When TmBS3 [P6_3/m, no. 176] is calculated with r2SCAN, the E_form is -1.33 eV atom⁻¹.